First-principles data

r2SCAN gives AlLaAg2 [R-3m, #166] a unit cell volume (hexagonal axes) of 275.2 Å³ and a number of formula units Z of 3.
HSE06+D3 predicts that Al2SbAs [I-42d, #122] has a unit cell volume of 399.0 Å³ and a number of atoms in the cell of 16.
PBEsol gives Pb5Ge3Si2 [R3m, #160] a unit cell volume (hexagonal axes) of 827.9 Å³ and a number of atoms in the cell of 30.
PBE gives RhCo2 [P-6m2, #187] a unit cell volume of 146.8 Å³ and a number of formula units Z of 4.
r²SCAN+rVV10 predicts that W has a unit cell volume of 31.32 Å³ and a number of atoms in the cell of 2.
r2SCAN predicts that La4CuAg2In [R-3m] has a unit cell volume (hexagonal axes) of 662.2 Å³, a number of atoms in the cell of 24 and a volume per atom of 27.59 Å³.
vdW-DF-cx predicts that Zr2Te [P-3m1] has a unit cell volume of 72.60 Å³ and a number of atoms in the cell of 3.
r2SCAN predicts that Ru3Ni [P-6m2, #187] has a unit cell volume of 51.75 Å³ and a number of atoms in the cell of 4.
WC gives ZnMg3S4 [P-43m, #215] a unit cell volume of 202.5 Å³ and a number of formula units Z of 1.
LDA predicts that NbNi [P4/mmm, #123] has a unit cell volume (2 atoms) of 26.88 Å³.
r2SCAN predicts that MgLi2TiSe4 [I-4, #82] has a unit cell volume of 399.1 Å³ and a number of formula units Z of 2.
PET-OMat-S (machine-learned potential) gives L12 LaPd3 [Pm-3m, #221] a unit cell volume (4 atoms) of 75.68 Å³.
PBE predicts that LaYReRu3 [P-3m1] has a unit cell volume (12 atoms) of 224.2 Å³.
r2SCAN predicts that FePtCr2RhTe4 [P3m1, #156] has a unit cell volume (9 atoms) of 221.1 Å³.
r2SCAN predicts that Mo4Rh8Co3Ru [Cm, #8] has a unit cell volume of 433.1 Å³ and a number of formula units Z of 2.
r2SCAN gives Ti3InN [Pm-3m, #221] a unit cell volume (Z = 1) of 73.08 Å³.